Compound & Symmetry & Case & Theory & Remark & Magnetization M [Bohr magnetons per atom] \\
\hline
RbYP₂O₆ & P3̄1c & - & r2SCAN meta-GGA & - & 0.00 \\
ZrNiGe & F4̄3m & on the lattice of TiNiGe & DFT (PBEsol) & - & 0.00 \\
beta-trilithium antimonide & - & - & HSE06 hybrid DFT & - & 0.00 \\
hollandite-type KMo₄O₈ & I4/m & - & r2SCAN meta-GGA & - & 0.00 \\
CuB2PS2 & Cc & - & r2SCANh & - & 0.00 \\
YPaPt₄ & P4/mmm & - & r2SCAN meta-GGA & - & 0.00 \\
NbIn9 & P4/nmm & - & r2SCAN meta-GGA & - & 0.00 \\
Hg2AsCl & P2/m & - & r2SCAN+D4 & - & 0.00 \\
FrUTaO₆ & Pnma & - & r2SCAN meta-GGA & - & 0.00 \\
KPt₄Si₄ & I4/m & - & r2SCAN meta-GGA & - & 0.00 \\
LiSr₂PdH₆ & Fm3̄m & - & r2SCAN meta-GGA & - & 0.00 \\
AuGeAs & P213 & - & r2SCAN+rVV10 & - & 0.00 \\
Rb2CuGaBr6 & I4/m & - & r2SCAN+rVV10 & - & 0.00 \\
Rb₂Bi₂(SeO₃)₃F₂ & Cm & - & r2SCAN meta-GGA & - & 0.00 \\
Sn2IF3 & Cmcm & - & HSE06 hybrid DFT & - & 0.00 \\
Zr(OH)2F2·5H2O & P2/c & - & r2SCAN+rVV10 & - & 0.00 \\
Ba₃Ga₄Si₂ & P6̄2m & - & r2SCAN meta-GGA & - & 0.00 \\
Eu₃Ge₂ & P4/mbm & - & DFT (PBE) & - & 4.26 \\
Ag₂WSe₄ & I4̄ & - & r2SCAN+rVV10 & - & 0.00 \\
YbTaO₂N & Pnma & - & r2SCAN meta-GGA & the magnetic order is undecided & 0.02 \\
K₂NaBi & P6₃/mmc & - & r2SCAN+rVV10 & - & 0.00 \\
double perovskite Cs2AgAsCl6 & Fm-3m & - & r2SCAN+rVV10 & - & 0.00 \\
sodium carbodiimide & C2/m & - & r2SCAN meta-GGA & - & 0.00 \\
barium diuranate & I4₁/amd & - & r2SCAN+rVV10 & - & 0.00 \\
W₂MoS₆ & Cm & - & r2SCAN+D4 & - & 0.00 \\
Nb3BrCl6 & I4/mmm & - & r2SCAN+rVV10 & - & 0.00 \\
RbAs4O6Br & F-43m & - & r2SCAN+rVV10 & - & 0.00 \\
CaLu3Pd4 & Im-3m & - & DFT (PBEsol) & - & 0.00 \\
Cu3FeS8 & R-3 & - & r2SCAN meta-GGA & - & 0.00 \\
Li5Ag5Cu2Se6 & C2 & - & r2SCAN meta-GGA & - & 0.00 \\
BaGe2 & C2 & - & r2SCAN meta-GGA & - & 0.00 \\
KMnRuBr₆ & P312 & - & r2SCAN+U+rVV10 & the magnetic order is undecided & 0.44 \\